Simulation summary

We ran DFT (r2SCAN) on Cu4PtNi4 in #139 and found that its shear modulus is 72.7 GPa, its Young's modulus is 193 GPa, its Poisson ratio is 0.33, its density is 11 g/cm³, its hydrostatic bulk modulus is 188 GPa and its universal anisotropy index is 1.3. We ran r²SCAN+rVV10 on NpNa4O5 in #87 and found that its density is 5.39 g/cm³, its energy above competing phases is -59 meV/atom and its cohesive energy is 4.83 eV/atom. When Ba3As2O8(0001) (R-3m) covered by Al(111) (Fm-3m) is calculated with r²SCAN+rVV10 (remark: this method failed a lab check: work of separation), the work of separation is 0.332 J/m². We ran DFT (r2SCAN) on the (100) surface of body-centered cubic magnesium metal (Mg termination above Mg) and found that its tensile surface stress averaged over directions is 1.1 N/m.